First-principles data

Task: estimate the r2SCAN + spin-orbit coupling result for hole carriers in cubic O₃SrTi.
Answer: highest power factor over relaxation time (300 K) 32 ×10¹⁰ W/(m K² s), highest power factor over relaxation time (600 K) 67 ×10¹⁰ W/(m K² s) and highest power factor over relaxation time (900 K) 92 ×10¹⁰ W/(m K² s)

Task: estimate the HSE06 + spin-orbit coupling result for free carriers (electrons) in AlInSeTe₃Zn [P1].
Answer: highest power factor over relaxation time (with a coefficient of at least 100 microvolt per K, 300 K) 7.5 ×10¹⁰ W/(m K² s)

Q: What does r2SCAN + spin-orbit coupling give for free carriers (electrons) in Ge₂STe [P2₁/m] (remark: The undoped crystal's own electrons and holes change the coefficient by 10 μV/K or more up to 10¹⁸ per cm³ at 600 K and up to 10¹⁹ at 900 K, and the second set's often at heavier doping and lower temperature too. Those values, of which some even have their sign reversed, hang on the gap, and on giving electrons and holes the same relaxation time. r2SCAN usually makes a gap too narrow. HSE06 gives these bands a gap of 0.83 eV)?
A: The highest power factor over relaxation time (600 K) is 77 ×10¹⁰ W/(m K² s) and the highest power factor over relaxation time (900 K) is 130 ×10¹⁰ W/(m K² s).

Task: estimate the r2SCAN + spin-orbit coupling result for free carriers (electrons) in Cd₃HgS₄ [P4̄3m].
Answer: highest power factor over relaxation time (300 K) 1.4 ×10¹⁰ W/(m K² s), highest power factor over relaxation time (600 K) 3.8 ×10¹⁰ W/(m K² s) and highest power factor over relaxation time (900 K) 6.9 ×10¹⁰ W/(m K² s)

Task: estimate the HSE06 + spin-orbit coupling result for hole carriers in MgP₂Si [Pna2₁].
Answer: highest power factor over relaxation time (with a coefficient of at least 100 microvolt per K, 300 K) 4.1 ×10¹⁰ W/(m K² s)

Task: estimate the r2SCAN + spin-orbit coupling result for electrons in Ag2HgGeTe4 [I-4] (remark: The undoped crystal's own electrons and holes change the coefficient by 10 μV/K or more up to 10¹⁸ per cm³ at 300 K, up to 10¹⁹ at 600 K and up to 10²⁰ at 900 K, and the second set's often at heavier doping and lower temperature too. Those values hang on the gap, and on giving electrons and holes the same relaxation time. r2SCAN usually makes a gap too narrow. HSE06 gives these bands a gap of 0.33 eV).
Answer: highest power factor over relaxation time (300 K) 3.8 ×10¹⁰ W/(m K² s), highest power factor over relaxation time (600 K) 13 ×10¹⁰ W/(m K² s) and highest power factor over relaxation time (900 K) 24 ×10¹⁰ W/(m K² s)

Task: estimate the HSE06 + spin-orbit coupling result for free carriers (electrons) in S₃SeSn₂ [Cm].
Answer: highest power factor over relaxation time (300 K) 15 ×10¹⁰ W/(m K² s), highest power factor over relaxation time (600 K) 41 ×10¹⁰ W/(m K² s) and highest power factor over relaxation time (900 K) 70 ×10¹⁰ W/(m K² s)

Task: estimate the HSE06 + spin-orbit coupling result for electrons in K2Na(NH2)3 [P42/m].
Answer: highest power factor over relaxation time (300 K) 2.9 ×10¹⁰ W/(m K² s), highest power factor over relaxation time (600 K) 8.2 ×10¹⁰ W/(m K² s) and highest power factor over relaxation time (900 K) 15 ×10¹⁰ W/(m K² s)

Task: estimate the r2SCAN + spin-orbit coupling result for free carriers (electrons) in Ge₂S₂Te [Cc].
Answer: highest power factor over relaxation time (300 K) 12 ×10¹⁰ W/(m K² s), highest power factor over relaxation time (600 K) 27 ×10¹⁰ W/(m K² s) and highest power factor over relaxation time (900 K) 37 ×10¹⁰ W/(m K² s)

Task: estimate the HSE06 + spin-orbit coupling result for holes in Ba2Ag2ZnO2Se2 [Cmce].
Answer: highest power factor over relaxation time (with a coefficient of at least 100 microvolt per K, 600 K) 14 ×10¹⁰ W/(m K² s)

Task: estimate the HSE06 + spin-orbit coupling result for free carriers (electrons) in anti-K2NiF4-type Ba₄Bi₂O.
Answer: highest power factor over relaxation time (with a coefficient of at least 100 microvolt per K, 600 K) 6.1 ×10¹⁰ W/(m K² s) and highest power factor over relaxation time (with a coefficient of at least 100 microvolt per K, 900 K) 12 ×10¹⁰ W/(m K² s)

Task: estimate the HSE06 + spin-orbit coupling result for free carriers (electrons) in Hf₂Pd₄Sb₄Zr [I4̄2m].
Answer: highest power factor over relaxation time (with a coefficient of at least 100 microvolt per K, 300 K) 16 ×10¹⁰ W/(m K² s)